DFT results

formula, symmetry, system, theory, calculated band gap [eV]
Hf2 O8 Ti1 Zr1, #35, -1.2% biaxial strain parallel to (001), HSEsol, 4.40